We ran DFT-r2SCAN on trigonal Mg7Al13 in P-3m1, no. 164 and found that its real part of the dielectric constant at a wavelength of 633 nm is -40 and its imaginary part of the dielectric function at 633 nm is 26.
When tetragonal Cu2MgO4 in I41/a, no. 88 (at T = 600 K) is calculated with DFT-r2SCAN, the lattice thermal conductivity (k_L) is 3.1 W m-1 K-1, the monoisotopic lattice thermal conductivity is 3.1 W m-1 K-1, the κ_ph with boundary scattering for 100 nm grains is 2.7 W m-1 K-1, the lattice heat diffusivity is 0.78 mm²/s, the C_V is 3.97 MJ/(m³ K) and the heat-capacity-weighted relative anharmonic linewidth (% of phonon frequency) is 5.2.